DFT results

Calculations on MoSCl [F-43m, No. 216] with r²SCAN+rVV10 yield a cell volume (48 atoms) of 911.5 Å³.
With DFT (PBE), we obtain for ZnSO4 [I-4, No. 82] a cell volume (12 atoms) of 191.2 Å³.
Calculations on inverse perovskite InLa3O with r²SCAN+rVV10 yield a cell volume of 129.7 Å³, a number of atoms in the cell of 5 and a volume per atom of 25.94 Å³.
With r2SCAN meta-GGA, we obtain for lanthanum zirconium oxide (La2ZrO5) [Pnma, No. 62] a cell volume of 528.3 Å³ and a number of formula units Z of 4.
With r2SCAN meta-GGA, we obtain for Si4GeSn3 [P3m1] a cell volume of 205.4 Å³, a number of formula units Z of 1 and a volume per atom of 25.68 Å³.
Calculations on orthorhombic ZnCu2SiS4 with DFT (PBEsol) yield a cell volume (Z = 2) of 280.6 Å³ and a volume per atom of 17.54 Å³.
Calculations on SrGa2Bi [P4/mmm] with PET-MAD-S 1.6 (machine-learned potential) yield a cell volume of 105.5 Å³ and a number of atoms in the cell of 4.
Calculations on Hg3SbF6 [P-31m, No. 162] with r²SCAN+rVV10 yield a cell volume of 164.0 Å³, a number of formula units Z of 1 and a volume per atom of 16.40 Å³.
Calculations on scandium cobalt phosphide (Sc2CoP) [Amm2, No. 38] with r2SCAN meta-GGA yield a cell volume of 131.4 Å³ and a number of atoms in the cell of 8.
Calculations on Ge2SnSiO8 [Pmmm, No. 47] with DFT (PBEsol) yield a cell volume of 117.1 Å³ and a number of formula units Z of 1.
With DFT (PBEsol), we obtain for the Fe-Ni compound FeNi3 [Fm-3m, No. 225] a cell volume (16 atoms) of 170.9 Å³.
Calculations on Ba9Te2Se [C2/m, No. 12] with DFT (PBEsol) yield a cell volume of 1273 Å³ and a number of formula units Z of 2.
Calculations on hafnium tantalum vanadium carbide (Hf2TaVC4) [I4/mmm, No. 139] with r2SCAN meta-GGA yield a cell volume (Z = 2) of 180.9 Å³.
Calculations on Sr2LuRuO6 [P4/mmm] with DFT (PBEsol) (remark: not the ground state) yield a cell volume (Z = 1) of 135.1 Å³.
Calculations on hafnium titanium vanadium oxide (HfTi2VO8) [Pmmm, No. 47] with CHGNet 0.3.0 (machine-learned potential) yield a cell volume (12 atoms) of 133.1 Å³ and a volume per atom of 11.09 Å³.
With r²SCAN+rVV10, we obtain for CuOHF [P2_1/c, No. 14] a cell volume of 154.1 Å³, a number of formula units Z of 4 and a volume per atom of 9.630 Å³.